Crystal & Space group & Method & Remark & E$_f$ [eV atom⁻¹] \\
\hline
RbMgScO3 & Cmcm & DFT (r2SCAN) & - & -2.91 \\
BaCaPt2Sn4 & Amm2 & DFT (r2SCAN) & - & -0.76 \\
Mg2PtO4 & Cmmm & DFT (r2SCAN) & - & -2.03 \\
In$_3$GaP$_3$As & Pmm2, No. 25 & vdW-DF-C09 & doubtful: it includes the strain energy of another functional's geometry & -0.21 \\
Li$_5$AsH$_2$ & Cmmm, No. 65 & r²SCAN+rVV10 & - & -0.59 \\
InGa3BNP4 & Cm & DFT (r2SCAN) & - & -0.29 \\
TaPt$_6$Sb & P4/mmm, No. 123 & optB86b-vdW & doubtful: it includes the strain energy of another functional's geometry & -0.40 \\
MgZrN$_2$ & R$\bar{3}$m, No. 166 & DFT (r2SCAN) & - & -1.60 \\
CsTeSe$_3$ & P2$_1$/c, No. 14 & r²SCAN+rVV10 & - & -0.57 \\
Pb$_4$ZnSeTe$_4$ & R3m, No. 160 & DFT (r2SCAN) & - & -0.38 \\
Cu2SnBr6 & R-3 & hybrid DFT (HSE06) & - & -0.62 \\
Co$_3$N$_2$ & I4/mmm, No. 139 & RPA@PBEsol & doubtful: it includes the strain energy of another functional's geometry & 0.40 \\
Li$_3$Cu$_4$Ga$_2$ & P$\bar{3}$m1, No. 164 & DFT (r2SCAN) & - & -0.18 \\
Ru$_2$Ga$_{13}$ & P$\bar{1}$, No. 2 & DFT (r2SCAN) & - & -0.13 \\
Cs$_3$Y$_3$PuSe$_8$ & R$\bar{3}$m, No. 166 & r²SCAN+rVV10 & - & -1.94 \\
Mo$_2$RhCo & Pmmn, No. 59 & WC & doubtful: it includes the strain energy of another functional's geometry & -0.08 \\